formula & space group & system & theory & remark & result \\
\hline
InCu5Au6 & - & (001) thin film, thickness ≈ 13 Å, indexed as {110} in the underlying cubic cell, Pt substituted for the outermost Au & HSE06 hybrid DFT & - & computed E_gap 0.00 eV \\
LaAu8Al2 & P-1 & - & r2SCAN meta-GGA & - & modulus of elasticity in shear 28.0 GPa; tensile modulus 77.7 GPa; Poisson's ratio 0.39; ρ 14.2 g/cm^3; bulk modulus of elasticity 113 GPa; universal anisotropy 0.68 \\
BaLaGaO4 & P212121 & - & r2SCAN meta-GGA & - & conduction-band effective mass 1.10 m0 \\
cubic HfN(100) contact on hexagonal WSe2(0001) & - & - & r²SCAN+rVV10 with HSE06 band edges & this method failed a lab check: a barrier's change between two metals on one substrate & Schottky barrier height for electrons 0.37 eV; Schottky barrier height for holes 1.04 eV \\
RuMnCaO6 & P312 & - & r²SCAN+U & - & Bader partial charge averaged over Ca sites 1.67 e; Bader partial charge averaged over Mn sites 2.02 e; Bader partial charge averaged over Ru sites 2.25 e; Bader partial charge averaged over O sites -0.99 e \\
Zn3CaSr & Cmcm & - & r2SCAN meta-GGA & - & orbital-resolved DOS at E_F for Sr 4d (eV⁻¹ per Sr atom) 0.95; orbital-resolved DOS at E_F for Ca 3d (eV⁻¹ per Ca atom) 0.76; orbital-resolved DOS at E_F for Zn 3d (eV⁻¹ per Zn atom) 0.006 \\
C4H2F2N2O3 & P212121 & - & r²SCAN+rVV10 & - & compression modulus 16 GPa \\
Cd5O6H2 & P-3m1 & - & r²SCAN+rVV10 & - & conduction-band effective mass 0.22 m0 \\
Mg2Zr2C & R-3m & - & r2SCAN meta-GGA & - & perceptual lightness L* 86; a* coordinate in CIELAB color space 3; yellowness (b*) 10; CIELAB chroma 10 \\
cubic LaNi2(111) deposited on trigonal Ni2In3(10-10) & - & - & r²SCAN+rVV10 & - & shortest nearest-neighbour distance across the interface 2.49 Å \\
V3InO8 & P1 & - & r²SCAN+U & - & elastic constant C45 -0.7 GPa; elastic constant C46 0.2 GPa; elastic constant C56 -0.4 GPa \\
InTlP2S7 & C2 & - & r²SCAN + SOC & - & valence-band spin splitting 6 meV; conduction-band spin splitting 15 meV; conduction band spin splitting parameter α_c 0.25 eV Å \\
AuS2Cl & C2221 & - & DFT (PBEsol) & - & hole effective mass (harmonic mean over directions) 1.513 m0 \\
Pd(111) deposited on Ta2O5(100) & - & - & r²SCAN+rVV10 with HSE06 band edges & - & Schottky barrier height for electrons 1.18 eV \\
Pb3Ba (0001) & R-3m & slab thickness = 22.9 Å & DFT (PBEsol) & - & mean density of states in a window of roughly ±0.2 eV centred on E_F 0.516 states/eV per atom \\
α-dipotassium ditelluride & - & - & r²SCAN+rVV10 & - & B/G 1.99; P-wave velocity V_P 2.81 km/s; v_t 1.54 km/s; mean sound velocity v_m 1.72 km/s; θ_D 148 K; minimum lattice thermal conductivity κ_min 0.27 W/(m K) \\